Q: What does DFT (r2SCAN) give for Ti$_4$CrMoNi$_2$ (P4/mmm)?
A: The Poisson's ratio (Voigt–Reuss–Hill average) is 0.351, the longitudinal acoustic velocity (polycrystalline average) is 6.066 km s⁻¹, the polycrystalline shear wave velocity is 2.903 km s⁻¹ and the Debye temperature Θ$_D$ from the average sound velocity is 402.7 K.

Q: What does DFT (PBEsol) give for SrPd$_4$Ag (F$\bar{4}$3m)?
A: The Poisson's ratio (Voigt–Reuss–Hill average) is 0.347, the longitudinal acoustic velocity (polycrystalline average) is 4.259 km s⁻¹, the polycrystalline shear wave velocity is 2.061 km s⁻¹ and the Debye temperature Θ$_D$ from the average sound velocity is 263.8 K.

Task: estimate the hybrid DFT (HSE06) result for TaIr$_7$ (Fm$\bar{3}$m).
Answer: Poisson's ratio (Voigt–Reuss–Hill average) 0.226, longitudinal acoustic velocity (polycrystalline average) 5.677 km s⁻¹, polycrystalline shear wave velocity 3.377 km s⁻¹ and Debye temperature Θ$_D$ from the average sound velocity 458.3 K

Task: estimate the DFT (PBEsol) result for V$_6$SnSb (Pm$\bar{3}$).
Answer: Poisson's ratio (Voigt–Reuss–Hill average) 0.336, longitudinal acoustic velocity (polycrystalline average) 5.948 km s⁻¹, polycrystalline shear wave velocity 2.956 km s⁻¹ and Debye temperature Θ$_D$ from the average sound velocity 404.3 K

Q: What does DFT (r2SCAN) give for CsCl-type caesium iodide (P = 2 GPa)?
A: The Poisson's ratio (Voigt–Reuss–Hill average) is 0.270, the longitudinal acoustic velocity (polycrystalline average) is 2.752 km s⁻¹, the polycrystalline shear wave velocity is 1.544 km s⁻¹ and the Debye temperature Θ$_D$ from the average sound velocity is 145.4 K.
Experiment gives CsI (CsCl structure, Pm-3m) at ambient pressure a transverse speed of sound of 1.267 km/s (polycrystal, derived from elastic constants and density, VRH average). Experiment gives CsI (CsCl type, Pm-3m) at ambient pressure a longitudinal speed of sound of 2.225 km/s (286 K, Hill average from single-crystal constants, ultrasonic pulse). Experiment gives CsI (Pm-3m) at ambient pressure a Debye temperature of 102 K (from measurements near half the Debye temperature). Experiment gives CsI (cubic, Pm-3m) at ambient pressure a Poisson's ratio of 0.27 (polycrystal, 293 K).

Task: estimate the PET-OMat-S (machine-learned potential) result for Sr$_8$N$_4$Se (F$\bar{4}$3m).
Answer: Poisson's ratio (Voigt–Reuss–Hill average) 0.063

Q: What does hybrid DFT (HSE06) give for MnNi$_3$S$_4$ (P$\bar{4}$3m)?
A: The Poisson's ratio (Voigt–Reuss–Hill average) is 0.311, the longitudinal acoustic velocity (polycrystalline average) is 5.165 km s⁻¹, the polycrystalline shear wave velocity is 2.704 km s⁻¹ and the Debye temperature Θ$_D$ from the average sound velocity is 353.1 K.

Q: What does SevenNet-l3i5 (machine-learned potential) give for Cs2TeO2F4 (I4/mmm)?
A: The Poisson's ratio (Voigt–Reuss–Hill average) is 0.336, the longitudinal acoustic velocity (polycrystalline average) is 2.248 km s⁻¹, the polycrystalline shear wave velocity is 1.117 km s⁻¹ and the Debye temperature Θ$_D$ from the average sound velocity is 131.3 K.